r2SCANh run on monoclinic Zn16ZrTi7O32 (C2/m) finished: magnetic moment per formula unit = 0.00 μB
r2SCAN+U run on tetragonal Ni2MoO5 (I41/amd) finished: net moment per formula unit = 0.00 μB
PBE run on perovskite potassium trifluoronickelate (remark: in its own antiferromagnetic order) finished: magnetic moment = 0.00 μB/formula unit
PBE run on L12 Pt3Fe (Pm-3m) (remark: not the ground state) finished: total spin moment = 4.37 μB per formula unit
MS2 run on trigonal Fe3CoPt2 (P3m1) (remark: another spin order may be lower) finished: net moment per formula unit = 10.91 μB
HSE06 run on hexagonal BaTcO3 (P63/mmc) finished: magnetic moment = 0.00 μB/formula unit
rVV10 run on rhombohedral GdFClI (R3m) (remark: another spin order may be lower) finished: magnetic moment per formula unit = 7.0 μB
AM05 run on double perovskite La2CrFeO6 (R-3) (remark: not the ground state) finished: total moment μ_tot = 7.46 μB per formula unit
r2SCAN+rVV10 run on trigonal AgScTe2 (P-3m1) finished: magnetic moment per formula unit = 0.00 μB
r2SCAN run on cubic Ti2FeCo (Fm-3m) finished: total magnetic moment = 0.98 μB per formula unit
r2SCAN run on YSc2Ga2 (P4/mbm) finished: magnetic moment per formula unit = 0.14 μB
HSE06 run on monoclinic disodium trithiocarbonate (C2/c) finished: net magnetic moment = 0.00 μB per formula unit
r2SCAN run on tetragonal Ag3AsSe4 (I-42m) finished: total magnetic moment = 0.00 μB/formula unit
PBEsol run on hexagonal Fe5Ni (P-6m2) (remark: not the ground state) finished: magnetic moment = 2.20 μB per formula unit
r2SCAN run on Lu2YCu (P4/mmm) (remark: the magnetic order is undecided) finished: total magnetic moment = 0.69 μB per formula unit
r2SCAN run on A15 V3Si (Pm-3n) finished: total magnetic moment per formula unit = 0.75 μB